Computed values

r2SCAN predicts that NaEuB12 (space group Fm-3m) has a states at the Fermi level of 0.13 per eV per atom.

r2SCAN predicts that Cr3Se2S2 (space group C2/m) has a states at the Fermi level of 0.28 per eV per atom.

r2SCAN predicts that Ti4AlPN2 (space group P-6m2, no. 187) has a states at the Fermi level of 0.32 per eV per atom.

r²SCAN+U+rVV10 gives RbSr3Cu4Cl12 (space group R32) a states at the Fermi level of 0.66 per eV per atom.